Simulation summary

* tetragonal C4 Mo1 Ta4 (space group I4/m): r²SCAN E<sub>surf</sub> for the lowest-energy termination of the most easily formed face in the C-rich limit 2.05 J m⁻², Φ (lowest-energy face, lowest-energy termination, C-rich limit) 3.72 eV